Calculated properties

Q: What does HSE06 give for KNaSnS<sub>2</sub> (potassium sodium tin sulfide) (C2/m, No. 12)?
A: The calculated electronic band gap is 2.32 eV.

Q: What does r2SCAN+rVV10 give for ZnBe<sub>2</sub>S<sub>3</sub> (zinc beryllium sulfide) (Cc, No. 9)?
A: The calculated electronic band gap is 3.47 eV.

Task: estimate the LDA result for La<sub>2</sub>Sc<sub>2</sub>Sn<sub>2</sub>N (lanthanum scandium tin nitride) (I4/mmm, No. 139).
Answer: calculated electronic band gap 0.00 eV

Q: What does HSE06 give for Cs3IO5 (Cmcm)?
A: The calculated electronic band gap is 3.98 eV.

Q: What does HSE06 give for monoclinic Cs2 Li2 Te4 U1 (C2/m)?
A: The calculated electronic band gap is 1.74 eV.

Q: What does r²SCAN give for ordered Hf<sub>0.5</sub>Ti<sub>0.5</sub>O<sub>2</sub> (P-42<sub>1</sub>m, No. 113)?
A: The calculated electronic band gap is 2.72 eV.
Experiment gives Hf0.5Ti0.5O2 (orthorhombic, Pbcn) an optical gap of 3.42 eV (film, annealed, indirect allowed transition, XPS Hf:Ti 0.38:0.62, optical absorption).

Q: What does r²SCAN give for VSn<sub>2</sub>S<sub>6</sub> (vanadium tin sulfide) (C2/m, No. 12)?
A: The calculated electronic band gap is 0.00 eV.

Q: What does HSE06 give for HgPdF<sub>4</sub> (mercury palladium fluoride) (P2<sub>1</sub>/c, No. 14)?
A: The calculated electronic band gap is 2.51 eV.